DFT results

With r2SCAN, we obtain for Li4Ba3As4 in Immm (at 600 K) a third-order anharmonic force in classically sampled thermal configurations as a percent of the harmonic force of 29, a four-phonon percentage of the total scattering rate of heat-carrying phonons of 18 and a tunnelling contribution as a percentage of thermal conductivity of 19.
Calculations on a Mg atom occupying a Si lattice site in α-Si3N4 (Wyckoff position 6c at (0.09, 0.83, 0.29), growth conditions giving the defect its lowest formation energy) with r²SCAN with HSE06 band edges (remark: further charges may be stable) yield a formation energy ΔE_f with the Fermi level at the center of the bandgap of 1.94 eV.
Calculations on Fe2RhPt3 intermetallic in Cmmm, orthorhombic with r2SCAN yield an ε′(633 nm) of -5.8 and an imaginary dielectric function ε_2(633 nm) of 35.
With r²SCAN+rVV10, we obtain for C7H6Cl3NO3 in P212121, orthorhombic a minimum C–H interatomic distance of 1.09 Å, a minimum C–O interatomic distance of 1.20 Å, a minimum C–N interatomic distance of 1.39 Å, a d_NN(C–C) of 1.51 Å and a minimum C–Cl interatomic distance of 1.77 Å.
Calculations on LiTlCoF6 in P42nm with r²SCAN+U yield an electron DOS mass m_de of 0.66 m_e, a N_C (300 K) of 1.3e+19 cm^-3, a CB1–CB2 separation within the CBM spin channel of 0.86 eV, a DOS effective mass m*_DOS (holes) of 29 m_e, an effective valence band density of states (300 K) of 3.8e+21 cm^-3 and a spacing between the uppermost valence band and the next one of like spin of 0.00 eV.
With r2SCAN, we obtain for Mg4Ga2Bi in I-4m2 a gallium 4s density of states at the Fermi energy per eV per gallium atom of 0.049, a gallium 4p density of states at the Fermi energy per eV per gallium atom of 0.33, a bismuth 6s density of states at the Fermi energy per eV per bismuth atom of 0.026 and a bismuth 6p density of states at the Fermi energy per eV per bismuth atom of 0.13.
With r²SCAN+rVV10, we obtain for the Ba_Te–Te_Ba double antisite in BaPTe3 in P21/c, monoclinic (charge: 0) (remark: ends as another defect, in which an exchanged atom lies far from the site that it was given) an energy required to interchange two atoms on nearby lattice sites of 2.75 eV.
Calculations on MgCdZn3Se5 in R3m with r²SCAN+D3(BJ) yield a direction-averaged hole mass m_h (harmonic mean) of 0.410 m_e.
With r2SCAN, we obtain for TiNb3Sn2B2 (titanium niobium tin boride) in P3m1, trigonal an interband part of Im ε(ω) at a photon energy of 3 eV of 18 and an interband part of Im ε(ω) at a photon energy of 5 eV of 14.
Calculations on AgCr4SnSe8 in F-43m with r2SCAN yield a spontaneous magnetization of 0.44 T and a Fermi-level spin polarization of 53 %.
With revTPSS, we obtain for Hf5Ge4 (hafnium germanide) in Pnma, orthorhombic a net magnetic moment μ of 0.00 μ_B/atom.
Calculations on BaRhBiO6 (barium rhodium bismuth oxide) in P312, trigonal with HSE06 (remark: doubtful) yield a calculated largest spacing between adjacent energy levels near the Fermi level of 1.191 eV.
With r2SCAN, we obtain for AuZnIn2 intermetallic in Amm2, orthorhombic a L* (CIELAB colour) of 93, an a* coordinate in CIELAB color space of -1, a yellowness (b*) of 1 and a CIELAB chroma of 2.
With r2SCAN, we obtain for CaZnSi3O8 in P-1 an elastic tensor component C11 of 167 GPa, an elastic tensor component C12 of 53.2 GPa, an elastic tensor component C13 of 49.2 GPa, an elastic tensor component C22 of 116 GPa, an elastic tensor component C23 of 50.4 GPa and an elastic tensor component C33 of 198 GPa.
Calculations on the (100) facet of Sm4O4Se3 in Amm2, orthorhombic with band alignment in G0W0 (on r²SCAN's bands) (remark: a learned potential puts a cut that couldn't be used 0.13 J/m² lower; 4f levels left out) yield a surface G0W0 ionization potential of 5.76 eV, a surface G0W0 electron affinity of 3.29 eV, an energy barrier for hole injection from silicon at the most stable face in one-shot GW of -0.18 eV, a quasiparticle barrier height min(Φ_e, Φ_h) from Si at the G_0W_0 level of -0.18 eV and a G0W0 conduction band offset at the most stable surface relative to silicon of 1.32 eV.
With r²SCAN+rVV10, we obtain for Rb3Sr2NpS6 (rubidium strontium neptunium sulfide) in C2/m, monoclinic a Rb 4p orbital occupancy per atom of 6.0, a VBM-referenced center of mass of the occupied Rb 4p partial DOS of -10.42 eV, a Np 6d orbital occupancy per atom of 2.6, a Np 5f orbital occupancy per atom of 3.9, a VBM-referenced center of mass of the occupied Np 5f partial DOS of -0.99 eV and a S 3p orbital occupancy per atom of 5.0.
Calculations on ScPdIn2 intermetallic in P4/mmm, tetragonal with vdW-DF3-opt1 yield a ΔE_f of -0.51 eV/atom.
With r²SCAN and HSE06, we obtain for Y4CuO7 (yttrium copper oxide) in C2/m, monoclinic a high-frequency dielectric constant of 4.21, an ε_ion of 15.3, a refr. index of 2.05, a birefringence of 0.195, a reflectivity below the band gap of 0.119 and an electronic polarizability α_e of 19.1 Å³ per formula unit.
With r2SCAN, we obtain for SrYNi2As2 (strontium yttrium nickel arsenide) in P-3m1, trigonal a principal EFG component V_zz at the Ni site of 2.55 ×10²¹ V/m², a quadrupole asymmetry parameter for nickel of 0.00, a magnitude of C_Q(Ni) of 9.97 MHz, a highest NQR transition frequency for Ni of 4.99 MHz, a principal EFG component V_zz at the As site of -2.33 ×10²¹ V/m² and a quadrupole asymmetry parameter for arsenic of 0.00.
With r²SCAN+rVV10, we obtain for C10H8Ag3ClN2O4S2 in C2/c, monoclinic an E above hull of 508 meV per atom, an atomization energy per atom of 4.48 eV/atom and a D_calc of 3.02 g cm⁻³.
Calculations on the (100) facet of Ac2GaAlO6 (actinium gallium aluminum oxide) in P4/mmm, tetragonal with r2SCAN yield a surface energy per unit area of 1.57 J/m2.
Calculations on Ba2PtAs3 (barium platinum arsenide) in Fmmm, orthorhombic with r²SCAN+rVV10 yield an interband ε_2 averaged over 800–2500 nm of 13.
With r²SCAN+rVV10, we obtain for PtAu2Bi4 intermetallic in Cmmm, orthorhombic a V/N of 27.0 Å³/atom.
Calculations on a Li atom occupying a Zn lattice site in orthorhombic ZnSiN2 in Pna21, orthorhombic with r²SCAN with HSE06 band edges (remark: further charges may be stable) yield a (0/−1) charge transition level above the VBM of 0.79 eV and a (0/−1) charge transition level below the CBM of 4.06 eV.
Calculations on TiNb5C3 in R3 with r2SCAN yield a V/N of 13.9 Å³/atom.
Calculations on YHf2Zr3N6 (yttrium hafnium zirconium nitride) in C2/m, monoclinic with r2SCAN yield a N 2p orbital occupancy per atom of 4.1 and an occupied N 2p band center relative to the Fermi level of -5.22 eV.
With r2SCAN, we obtain for Zr6Ir7Ga16 intermetallic in Fm-3m, cubic (remark: has imaginary modes; without LO-TO splitting) a highest optical phonon frequency at Γ of 271 cm⁻¹.
Calculations on a Pr atom occupying an Ag lattice site in Ag6SiO8Se in I41/amd, tetragonal (Wyckoff position 8e at (0, 0.25, 0.11), chemical potentials fixed by the host's decomposition products) with r²SCAN with HSE06 band edges (remark: further charges may be stable) yield a formation energy at the VBM for charge state +2 of 1.90 eV.
Calculations on Ca2IrCdN (calcium iridium cadmium nitride) in P4/mmm, tetragonal with r2SCAN yield a ΔE_f of -0.66 eV/atom.
Calculations on ScMgRhIr intermetallic in F-43m, cubic with r2SCAN yield an absorption cross section per unit volume of a small sphere in water from 400 to 700 nm of 23 μm²/μm³ and an absorption cross section per unit volume of a small sphere in water from 700 to 1350 nm of 5.9 μm²/μm³.
Calculations on N on O's site in TmOI in P4/nmm (in the growth that favours it most) with r²SCAN+rVV10 with HSE06 band edges (remark: further charges may be stable) yield a formation energy at the VBM for charge state +1 of 1.96 eV, a formation energy at the VBM for charge state 0 of 1.76 eV and a formation energy at the VBM for charge state -1 of 2.58 eV.
Calculations on the (102) facet of ordered CdTe0.5S0.5 in I-42d, tetragonal with r²SCAN+rVV10 yield a surface energy per unit area of 0.45 J/m2.